{"formula": "NaGdW2O8", "sg": "I-4", "xc": "r2SCAN", "conduction-band effective mass [mₑ]": 2.40}
{"formula": "I1 O6 Pb1 Y1", "sg": "#163", "xc": "r2SCAN", "effective mass of electrons in the (001) plane [mₑ]": 0.70, "electron mass parallel to the c-axis [mₑ]": 0.79}
{"formula": "CaSc3Ni8 intermetallic", "sg": "#160", "xc": "r2SCAN", "shear modulus [GPa]": 55.6, "Young's modulus of elasticity [GPa]": 147, "transverse contraction ratio": 0.32, "density [g/cm3]": 6.49, "bulk modulus of elasticity [GPa]": 140, "A^U": 0.37}
{"formula": "Al3 As3 Bi1 Ga1", "sg": "#25", "xc": "MS1", "cell volume per atom [Å^3/atom]": 25}
{"formula": "Li1 Na3 S8 Si2 Zn2", "sg": "#81", "xc": "r2SCAN", "in-plane strain for the best match to the InP(001) substrate without symmetry breaking [%]": 2.8, "epitaxial strain on InP(001) (best simple symmetry-preserving lattice match) [%]": 2.8, "misfit strain for the best simple lattice match to InP(001) [%]": 2.8}
{"formula": "Fe6Ga2N", "sg": "Fm-3m", "xc": "r2SCAN", "cell volume per atom [Å^3/atom]": 12}
{"formula": "Ag3 P6 Si3 Sn2", "sg": "#217", "case": "small electron polaron", "xc": "r2SCAN", "remark": "no self-trapped carrier was found", "polaron binding energy [eV]": 0.00}
{"formula": "TlTiSnCl6", "sg": "C2/c", "xc": "r2SCAN+U+rVV10", "hole effective mass m_h* at 11° to the [101] axis [mₑ]": 1.9, "hole effective mass along [010] [mₑ]": 2.2, "hole effective mass m_h* at 17° to the [10−1] axis [mₑ]": 4.3}
{"formula": "Co6NiPd intermetallic", "sg": "#6", "case": "ordered Pm structure with 56% unlike-atom pairs", "xc": "HSE06", "magnetization M [μ_B/atom]": 1.5}
{"formula": "C12H10Cl2HgN4O2", "sg": "#13", "xc": "r2SCAN+rVV10", "m_h at 4° to [100] [mₑ]": 5.7, "hole effective mass along [010] [mₑ]": 7.8}
{"formula": "ordered Hg0.2Cd0.8Te", "sg": "#160", "xc": "r2SCAN+rVV10", "magnetization M [μ_B/atom]": 0.0}
{"formula": "1L-PbI2/Mg (0001)", "xc": "r2SCAN+rVV10", "unrelaxed work of separation W_sep [J/m2]": 0.193, "equilibrium interlayer distance d_eq [Å]": 3.674, "contact work function [eV]": 3.913, "vacuum level with the sheet relative to that without it [eV]": -0.057}
{"formula": "rubidium platinum selenide Rb2PtSe2", "sg": "#71", "case": "+1.2% biaxial strain parallel to (100)", "xc": "PBEsol", "lowest zone-center optical phonon frequency (negative if imaginary) [cm^-1]": 50.88, "direction-averaged optical dielectric constant": 6.030, "mean long-wavelength refractive index": 2.456}
{"formula": "Sc3NiRu2Ga3", "sg": "P-62m", "xc": "r2SCAN", "size of the Ni NMR quadrupolar coupling C_Q [MHz]": 17.6, "highest ν_NQR(Ni) [MHz]": 8.82, "electric field gradient (EFG) V_zz at ruthenium nuclei [×10²¹ V/m²]": 4.94, "Ru quadrupolar asymmetry parameter η_Q": 0.00, "size of the Ru NMR quadrupolar coupling C_Q [MHz]": 55.0, "highest ν_NQR(Ru) [MHz]": 16.5}
{"formula": "Am1 O12 P4 Tl2", "sg": "#82", "xc": "r2SCAN", "size of the spin moment per americium atom with spin-orbit interaction included [μ_B]": 6.07, "total spin magnetization with SOC [μB per formula unit]": 6.78}
{"formula": "Dy3Cu3Sb4", "sg": "I-43d", "xc": "r2SCAN", "electron occupation of the 5p subshell per antimony atom": 3.8, "centroid of the occupied Sb 5p PDOS (E_VBM = 0) [eV]": -2.90}
{"formula": "B2 S6 Sn1 Sr1", "sg": "#148", "xc": "r2SCAN", "energy offset between the first and second valence bands [eV]": 0.00}
{"formula": "cesium metaphosphate", "sg": "#62", "case": "n-type carriers", "xc": "HSE06 + spin-orbit coupling", "maximum S²σ/τ at room temperature [×10¹⁰ W/(m K² s)]": 2.9, "maximum S²σ/τ at 600 K [×10¹⁰ W/(m K² s)]": 8.2, "maximum S²σ/τ at 900 K [×10¹⁰ W/(m K² s)]": 15}
{"formula": "Mg2Rh3Al intermetallic", "sg": "#65", "xc": "r2SCAN", "unscreened Drude ħω_p [eV]": 6.32, "smallest eigenvalue of the unscreened plasma frequency tensor [eV]": 6.13, "lowest-energy plasmon [eV]": 17.89, "−Re(ε)/Im(ε) at a wavelength of 633 nm": 0.26, "absorptance averaged over the solar spectrum in the opaque limit [%]": 35, "light transmittance τ_v of a 10 nm layer [%]": 32}
{"formula": "barium nickel fluoride BaNiF5", "sg": "#19", "xc": "r2SCAN+U", "F a-axis RMS displacement at 298 K [Å]": 0.119, "rms displacement of F along the b axis at 298 K [Å]": 0.115, "u_rms,∥c(F, 298 K) [Å]": 0.110}
{"formula": "WxPt1−xSe2 (x = 0.95)", "sg": "#194", "case": "random substitutional alloy", "xc": "r2SCAN+rVV10", "cell volume per atom [Å^3/atom]": 21}
{"formula": "alpha-dysprosium(III) sulfide", "xc": "r2SCAN", "mean LO phonon frequency ω_LO [meV]": 37}
{"formula": "hafnium zirconium tantalum nitride HfZr2TaN4", "sg": "#10", "xc": "r2SCAN", "electronic density of states N(E_F) with SO coupling [per eV per atom]": 0.34, "cohesive energy with SOC [eV per atom]": 7.18}
{"formula": "NbVWMo intermetallic", "sg": "#216", "xc": "r2SCAN", "average Bader volume of Nb [Å^3]": 15.0, "average Bader volume of V [Å^3]": 11.3, "average Bader volume of W [Å^3]": 19.0, "average Bader volume of Mo [Å^3]": 17.3}
{"formula": "A15 Ta3Au", "sg": "Pm-3n", "xc": "r2SCAN", "abs. cross section per particle volume (small sphere in water, 400–700 nm) [μm²/μm³]": 12, "abs. cross section per particle volume (small sphere in water, 700–1350 nm) [μm²/μm³]": 3.8}
{"formula": "magnesium nickel germanide MgNi2Ge", "sg": "#194", "xc": "r2SCAN", "unscreened Drude ħω_p [eV]": 5.87, "smallest eigenvalue of the unscreened plasma frequency tensor [eV]": 4.57, "lowest-energy plasmon [eV]": 17.11, "−Re(ε)/Im(ε) at a wavelength of 633 nm": 0.40, "absorptance averaged over the solar spectrum in the opaque limit [%]": 39, "light transmittance τ_v of a 10 nm layer [%]": 34}
{"formula": "TbCd2 intermetallic", "sg": "#191", "xc": "r2SCAN", "abs. cross section per particle volume (small sphere in water, 400–700 nm) [μm²/μm³]": 21, "abs. cross section per particle volume (small sphere in water, 700–1350 nm) [μm²/μm³]": 6.6}
{"formula": "Al1 Co3 Ge2 Hf2 W1", "sg": "#6", "xc": "PBEsol", "formation energy per atom [eV per atom]": -0.4}
{"formula": "titanium manganese selenide TiMnSe4", "sg": "#12", "case": "2D slab, thickness of 2 layers", "xc": "HSE06", "largest local spin magnetic moment μ_spin [μ_B]": 3.720}
{"formula": "Nb2Co4Al3 intermetallic", "sg": "#164", "xc": "HSE06", "density of states within about 0.2 eV of the Fermi energy [states/eV per atom]": 0.352, "spin polarisation near the Fermi level [%]": 13.02, "largest local spin magnetic moment μ_spin [μ_B]": 1.734}
{"formula": "B2 S6 Sr3", "sg": "#15", "case": "Sr-site Li, atomic position 4e: 0, 0.02, 0.25", "xc": "r2SCAN with HSE06 band edges", "E_ZPL (electron capture, initial charge 0) [eV]": 2.47, "Franck–Condon relaxation energy on electron trapping by the 0 charge state [eV]": 0.73, "mean phonon energy ħω for electron capture at q = 0 [meV]": 40, "HR factor S, lower limit (e⁻ capture, charge state 0)": 18.2, "classical barrier for nonradiative electron capture in the 0 charge state [eV]": 1.04, "emission peak energy for radiative electron capture in charge state 0 [eV]": 1.74}
{"formula": "CaYGe2", "sg": "Amm2", "xc": "PBEsol", "theoretical VBM–CBM gap [eV]": 0.0}